[HSE06 + spin-orbit coupling] CaGeO3 in C2/c, no. 15, p-type carriers: absolute Seebeck coefficient S(T = 900 K) at doping level N = 1e+18 cm⁻³ = 788 uV/K, absolute Seebeck coefficient S(T = 900 K) at doping level N = 1e+19 cm⁻³ = 589 uV/K, absolute Seebeck coefficient S(T = 900 K) at doping level N = 1e+20 cm⁻³ = 391 uV/K, absolute Seebeck coefficient S(T = 900 K) at doping level N = 1e+21 cm⁻³ = 194 uV/K
[DFT-r2SCAN] Al5B2P2As5 in R3m, no. 160, (0001) in-plane biaxial strain of +1%: hole effective mass (harmonic mean over directions) = 0.304 m_0, strain energy per atom = 2.224 meV atom⁻¹, mean in-plane stress (negative in compression) = 1.799 GPa
[DFT-r2SCAN] YLaSeS in R3m, no. 160: CIE L* = 69, CIELAB a* = 12, CIE 1976 b* coordinate = 26, C* = 28
[rVV10] SnReTe4 in C2/m: average volume per atom = 30.0 Å³ per atom
[r2SCAN+rVV10] Sb2TeS2 in C2/m, no. 12: closest Sb–S contact distance = 2.49 Å, closest Sb–Te contact distance = 2.80 Å
[r2SCAN+rVV10] C15H14BrNO in P1, no. 1: energy above the convex hull = 235 meV atom⁻¹, cohesive energy (E_coh) = 4.98 eV atom⁻¹, density = 1.62 g/cc
[DFT-PBEsol] Ti2CAs in R3m, no. 160: minimum optical phonon frequency ω_min at the Γ point (imaginary modes negative) = 153.1 cm-1, ab-plane electron-phonon resistivity at 300 K = 27.57 μΩ·cm, e-ph resistivity at 300 K (I ∥ c) = 20.89 μΩ·cm, λ = 0.512, average distance an electron travels between collisions at 300 K = 4.330 nm
[r2SCAN+U] NiMgO2 in R-3m, no. 166: Néel temperature TN = 44 K, mean-field estimate of the ordering temperature = 63 K, Weiss constant θ = 42 K, total magnon bandwidth W_mag = 24 meV, maximum magnon velocity = 2.0 km s⁻¹
[r2SCAN+U] NpPbTl2F8 in I-4m2, no. 119: average volume per atom = 18.0 Å³ per atom
[r2SCAN with HSE06 band edges] rock-salt MgSe, oxygen replacing selenium, in the growth limit that most favours this defect: ΔHf (EF = E_VBM + Eg/2) = 1.71 eV
[r2SCAN+U+rVV10 and HSE06] Fe(H2PO4)2·2H2O in P21/c: electronic dielectric constant = 2.45, ionic dielectric constant ε_ion = 2.86, index of refraction = 1.56, double refraction = 0.070, optical reflectivity at photon energies below Eg = 0.048, high-frequency polarizability α∞ = 14.6 Å³ per formula unit
[DFT-HSE06] AlSc2Y2N5 in R3m, no. 160, under uniaxial strain of -1% in the [1-100] direction: unit-cell parameter a = 3.219 Å, unit cell dimension c = 39.48 Å, density = 5.095 g/cc, mean nearest-neighbour (NN) spacing = 2.246 Å, d_min(Sc–first shell) = 2.242 Å, maximum first-shell bond length around scandium = 2.279 Å
[r2SCAN+U ΔSCF, scaled to measurement] Li4Sr3CaGa3AlN8 in Pm: predicted lowest Ce³⁺ 4f → 5d excitation energy = 2.25 eV
[MACE-MPA-0 (machine-learned potential)] HfSH2 in Pmn21, no. 31: minimum optical phonon frequency ω_min at the Γ point (imaginary modes negative) = 82.41 cm-1
[DFT-r2SCAN] clinopyroxene MgCaSi2O6(110), top layer O, then Mg: specific surface energy = 1.07 J/m^2
[r2SCAN + spin-orbit coupling] Mg3ZnSe4 in P-43m, electrons: (S²σ/τ)_max at T = 900 K subject to abs(S) ≥ 100 μV/K = 9.1 ×10¹⁰ W/(m K² s)